Computed values

DFT (r2SCAN) predicts that a (001)-oriented Zn2CuY2 surface (space group C2/m, No. 12) (top layer Zn, then Cu) has a displacement of surface zinc atoms away from the middle of the slab of -0.17 Å.